First-principles data

According to r²SCAN+U+rVV10, K3NaV2Cl9 in C2/m has an EFG tensor eigenvalue V_zz for Na of -0.122 ×10²¹ V/m², a η of the EFG at Na of 0.16, a Na quadrupolar coupling magnitude of 0.306 MHz, a highest NQR transition frequency for Na of 0.154 MHz, an EFG tensor eigenvalue V_zz for V of -3.75 ×10²¹ V/m² and a η of the EFG at V of 0.13.
According to PET-OMat-S (machine-learned potential), Nb5Bi in Cmmm has a lowest ω_opt(Γ) (< 0 if imaginary) of 71.42 cm^-1.
At the r²SCAN+rVV10 level, the 1L-ZrSe3/Bi (01-12) interface (remark: the sheet didn't stay whole) shows an unrelaxed interfacial cleavage energy of 0.554 J/m2 and a WF of the contact of 4.188 eV.
At the r²SCAN+rVV10 level, CsYCu2Sb2 in P-3m1 shows a formation energy of -0.66 eV per atom.
At the DFT-PBEsol level, YBrClI in P-1 shows an incompressibility of 13 GPa.
At the r²SCAN+U level, Ba3FeO5 in Pnma shows an elastic tensor component C11 of 95.8 GPa, an elastic tensor component C12 of 54.0 GPa, an elastic tensor component C13 of 38.5 GPa, an elastic tensor component C22 of 133 GPa, an elastic tensor component C23 of 43.8 GPa and an elastic tensor component C33 of 103 GPa.
At the r²SCAN+rVV10 level, amorphous Zn80Al15In5 oxide (remark: a learned potential made the glass) shows an average Born effective charge of Al of 2.64 e, an average Born effective charge of In of 3.06 e, an average Born effective charge of O of -2.01 e and an average Born effective charge of Zn of 2.08 e.
According to DFT (r2SCAN), Y2B3C2 in Cmmm has a formation energy of -0.61 eV per atom.
According to r²SCAN+rVV10, non-crystalline B74N26 (at.%, mass density 3.061 g cm⁻³) (remark: a learned potential made the glass; the glass is under strong stress; this method failed its lab check; its conductivities tend to be low) has an Allen-Feldman thermal conductivity at 600 K of 3.26 W/m-K.
At the r²SCAN+rVV10 level, SrYAgTe2S in Cmcm (at 600 K) shows a lattice thermal conductivity (κ_l) along [100] of 1.1 W/m-K, a lattice thermal conductivity along [010] of 0.75 W/m-K and a lattice thermal conductivity along the c axis of 0.79 W/m-K.
According to r²SCAN+U, InMoF6 in R-3 has a pressure derivative of the band gap of -9.4 meV/GPa, a calculated dE_g/d ln V of 0.19 eV, a calculated volume deformation potential of the minimum direct band gap of 0.52 eV, a d(log moment)/d(log volume) of 0.00 and a bulk modulus B of 20.2 GPa.
According to DFT (r2SCAN), MgIr4Zn8 in I4/mmm has a free-carrier plasma energy without interband screening of 6.47 eV, a lowest principal unscreened plasma frequency of 5.15 eV, a ħω of the lowest plasmon of 13.42 eV, a quasi-static Q_LSPR (−ε_1/ε_2) at 633 nm of 0.68, a solar absorptance at zero transmittance of 37 % and a T_lum (film thickness 10 nm) of 52 %.
According to DFT (r2SCAN), ScIn3S6 in R-3 has a m_h* (harmonic average over directions) of 0.955 m0.
At the DFT-PBEsol level, Pt4NiCu5 in P4/mmm (+2% biaxial strain in the (001) plane, other dimensions held) shows a reflectivity at 589 nm of 62.04 %, an index of refraction n for 589 nm light of 2.262, a k at 589 nm of 3.633, an index of refraction n for 193 nm light of 1.470 and a k at 193 nm of 1.595.
At the DFT (r2SCAN) level, Cs3Rh2H9 in P63/mmc shows an EFG tensor eigenvalue V_zz for Rh of -5.88 ×10²¹ V/m² and a η of the EFG at Rh of 0.00.
At the DFT (r2SCAN) level, Ir3Co4 in Immm (at 6 GPa) shows a total magnetic moment per atom of 1.39 Bohr magnetons per atom.
According to r²SCAN+rVV10, Cu2SnCl6 in R-3 has a formation energy relative to the convex hull of 0.0 meV per atom, a cohesive energy of 3.14 eV per atom, a volumetric mass density of 3.78 g/cm³ and a heat of formation with spin-orbit effects included of -0.956 eV per atom.
At the r²SCAN+U level, AgCoF5 in C2/c shows a closest Co–F contact distance of 1.84 angstrom and a closest Ag–F contact distance of 2.09 angstrom.
At the DFT (r2SCAN) level, Y2AuSi3 in Fmmm shows a modulus of rigidity (G) of 66.2 GPa, a Young modulus of 165 GPa, a Poisson ratio of 0.25, a volumetric mass density of 6.41 g/cm³, a bulk modulus B of 104 GPa and a universal anisotropy index A^U of 0.23.
At the PET-OMat-S (machine-learned potential) level, MgSc5Ni3Ag3 in Imm2 shows an incompressibility of 83 GPa.
At the r²SCAN+rVV10 level, C12H16N2O4 in P21/c shows an average QTAIM charge of C of 0.38 e, an average QTAIM charge of H of 0.19 e, an average QTAIM charge of O of -1.23 e and an average QTAIM charge of N of -1.32 e.
According to DFT (r2SCAN), NiPd2Te4 in C2/m (remark: metallic, and in good metals electrons carry most of the heat) has a B/G of 3.01, a longitudinal wave velocity of 3.81 km s⁻¹, a transverse wave speed c_T of 1.83 km s⁻¹, an average elastic wave velocity v_m of 2.06 km s⁻¹, a Θ_D of 218 K and an amorphous limit of the lattice thermal conductivity of 0.52 W/m-K.
According to hybrid DFT (HSE06), the tungsten vacancy in 2H-tungsten disulphide in P63/mmc has a (0/−) level relative to the valence band maximum of 0.41 eV, a (0/−) level's depth below the conduction band minimum of 1.25 eV, a (−/2−) level relative to the valence band maximum of 1.14 eV and a (−/2−) level's depth below the conduction band minimum of 0.51 eV.
According to r²SCAN+U, Sr2MnSn2O8 in C2/m (T = 300 K) has a cubic anharmonicity of the forces at classical thermal amplitudes as a percentage of the harmonic term of 15, a percent of heat-carrying phonon scattering due to four-phonon processes of 4 and a percentage of lattice thermal conductivity from wave-like tunnelling of 2.